Simulation summary

r2SCAN with HSE06 band edges predicts that the Si_Sn defect in O9 Si3 Sn1 Sr1 [P-6c2, no. 188] has a zero phonon line (electron capture at charge +1) of 4.58 eV, a relaxation energy (electron capture at charge +1) of 1.47 eV, a mean phonon energy (electron capture at charge +1) of 83 meV, a lower bound on the Huang Rhys factor (electron capture at charge +1) of 17.7, a classical barrier to nonradiative capture (electron capture at charge +1) of 1.65 eV and an emission peak if radiative (electron capture at charge +1) of 3.11 eV.